Simulation summary

Compound  Space group  Theory  Ionisation energy I of the free-standing layer [eV]  Single-layer electron affinity [eV]  Monolayer thickness excluding van der Waals radii [Å]  Basal spacing of the crystal [Å]  min. interlayer contact length [Å]
InIBr4  C2/c  r2SCAN+rVV10  6.82  4.50  5.88  8.84  3.59